First-principles data

Compound, Symmetry, Case, Method, Remark, Result
R-diniobium pentoxide, -, +1.2% axial strain in the [001] direction, GLLB-SC, doubtful, hole mass (harmonic mean over directions) 2.492 m_e
Pd6CuAg2, No. 12, -, r²SCAN, -, mean Bader basin volume (Pd) 15.6 Å³; mean Bader basin volume (Cu) 11.3 Å³; mean Bader basin volume (Ag) 15.3 Å³
RbMoCl6, C2/c, -, r2SCAN+U+rVV10, -, mean field temperature 4.2 K; Curie Weiss temperature 4.2 K; magnon bandwidth 5.7 meV; spin wave stiffness 4.6 meV Å²; exchange stiffness 0.01 pJ/m
UNiC2, No. 129, -, r²SCAN, -, net moment 0.46 μB per atom
HgCd5S3Se3, No. 156, -, r2SCAN+D3(BJ), -, theoretical smallest direct gap 0.706 eV
Ba2RhIrZn6, No. 166, -, r²SCAN, -, wavelength (dip in reflectance) 440 nm; reflectance (dip in reflectance) 34 %
ordered MgS0.2Se0.8, No. 71, -, LDA, doubtful, mean electron mass 0.29 electron masses
HfNb2C2 (103), No. 71, Nb termination above HfC2, r²SCAN, -, work function 3.85 eV
LiSr2Fe2N3, C2/c, -, r²SCAN, -, electron mass (at 19° from [101]) 0.66 m_e; electron mass (at 19° from [10−1]) 4.7 m_e; electron mass (along b) 7.0 m_e
thortveitite (Sc2Si2O7), C2/m, "Pb substituting for Si, 1 in 6", r2SCAN+rVV10, -, substitution energy 7.63 eV
AgCuIn2Te4, No. 121, "+2% (001) biaxial strain, out-of-plane dimension fixed", r²SCAN, -, "energy relative to the unstrained cell 7.564 meV/atom; mean in-plane stress, positive in tension 1.799 GPa"
Sc2V2Ge2N, No. 139, -, r²SCAN, -, energy of formation -1.03 eV per atom
ordered Rb1.5K0.5O, No. 12, -, r2SCAN+rVV10, -, field gradient Vzz (K) 0.51 ×10²¹ V/m²; field gradient's asymmetry (K) 0.50; quadrupole coupling size (K) 0.739 MHz; highest NQR line (K) 0.384 MHz
Ni2AuSn2, No. 156, P = 12 GPa, GGA-PBEsol, -, density of states within about 0.2 eV of the Fermi level 0.371 states/eV per atom
La5Bi, No. 65, -, r²SCAN, -, energy of formation -0.36 eV per atom
CdZnSe2, Cm, -, r2SCAN and r2SCAN+rVV10, -, refractive indices for light polarised (at θ = 86° from z and φ = 0° from x) 2.544; refractive indices for light polarised (along b) 2.545; refractive indices for light polarised (at θ = 4° from z and φ = 180° from x) 2.562
CsAgIn2Cl8, No. 148, -, r2SCAN+rVV10, -, energy above hull 54 meV/atom; cohesive energy 3.11 eV/atom; density 3.65 g/cm³
CrFe4, No. 139, -, PBEsol+DMFT, -, largest lasting moment of a d shell in the paramagnet 1.916 μB; largest instantaneous moment of a d shell 2.429 μB
La3Pt7Ga4, No. 12, -, r²SCAN, -, plasma frequency 3.45 eV; rms Fermi velocity 4.86 ×10⁵ m/s; resistivity times mean free path 21.3 ×10⁻¹⁶ Ω m²; lowest plasma frequency 2.60 eV; highest plasma frequency 4.18 eV; resistivity times mean free path along best axis 15.0 ×10⁻¹⁶ Ω m²
Ca4Ga3Sn, No. 25, -, r²SCAN, -, colour CIELAB (L*) 74; colour CIELAB (a*) -2; colour CIELAB (b*) 7; colour CIELAB (C*) 7
Fe3B2 (100), No. 127, Fe termination above B, r²SCAN, -, work function 4.69 eV
V2RhPt, No. 123, -, r²SCAN, -, interband ε2 (3 eV) 22; interband ε2 (5 eV) 9.0
Rh2TaAl, No. 139, -, r²SCAN, -, reflectance (450 nm) 51 %; reflectance (550 nm) 50 %; reflectance (633 nm) 49 %; reflectance (650 nm) 49 %
Zr4Rh3Pd, Pm, -, r²SCAN, -, elastic constant (C11) 213 GPa; elastic constant (C12) 156 GPa; elastic constant (C13) 150 GPa; elastic constant (C22) 232 GPa; elastic constant (C23) 127 GPa; elastic constant (C33) 147 GPa